Simulation summary

Mo2Nb (P-3m1) by DFT-LDA => unit-cell volume 47.35 Å³, number of atoms in the cell 3
AuCuSn (I4/mmm) by r2SCAN meta-GGA => unit cell volume 216.7 Å³, number of atoms in the cell 12
AuLiSb (P4/nmm) by PET-OMat-S (machine-learned potential) => cell volume V 136.4 Å³, number of atoms in the cell 6, volume per atom 22.73 Å³
At4Ca4Cl3F (I-42m) by HSE06+D3 => volume of the unit cell 738.6 Å³, number of formula units Z 2
BO4W (I-4) by r2SCAN-L => unit cell volume 187.3 Å³, number of formula units Z 2
VCoSi (Pnma) by r2SCAN meta-GGA => volume of the conventional unit cell 141.2 Å³, number of atoms in the cell 12
C6Cs2K4Pd3 (P31m) by r2SCAN meta-GGA => unit-cell volume (Z = 1) 388.4 Å³, volume per atom 25.89 Å³
Au3Pd12Sb (P4/mmm) by r2SCAN meta-GGA => cell volume V 251.0 Å³, number of formula units Z 1, volume per atom 15.69 Å³
CeGeSc (I4/mmm) by r2SCAN meta-GGA => unit cell volume (Z = 4) 301.9 Å³
Hf2N3S3Ti4 (C2/c) by r2SCAN meta-GGA => cell volume V 624.0 Å³, number of formula units Z 4
NbS2 (Cm) by HSE06+D3(BJ) => volume of the conventional unit cell (6 atoms) 108.5 Å³
HfIr2TiY (F222) by optB88-vdW => conventional cell volume 410.7 Å³, number of formula units Z 4